First-principles data

Compound & Symmetry & Theory & Formation energy relative to the convex hull [meV per atom] & Atomization energy per atom [eV per atom] & Density of states at the Fermi level [per eV per atom] & γ$_{bare}$ [mJ/(mol K²)] & Density [g/cm³] & SOC-corrected formation energy [eV per atom] \\
\hline
Ba3YIr2O9 & P-3m1 & DFT (r2SCAN) & 18 & 5.69 & 0.21 & 7.5 & 8.13 & -2.370 \\